Within HSE06 + spin-orbit coupling, mobile electrons in Ag2HgSiO4 (Fmm2) is found to have a 900 K Seebeck coefficient when doped to 1e+18 carriers per cubic centimeter of -501 uV/K, a 900 K Seebeck coefficient when doped to 1e+19 carriers per cubic centimeter of -312 uV/K and a 900 K Seebeck coefficient when doped to 1e+20 carriers per cubic centimeter of -136 uV/K.